Simulation summary

At the r2SCAN+rVV10 level, Ta3SeI7 (space group P63mc) shows a strain ε of the layer when freed from the bulk of 0.0 %, an interlayer distance in the bulk crystal of 6.84 Å and a minimum interlayer atom–atom distance of 3.82 Å.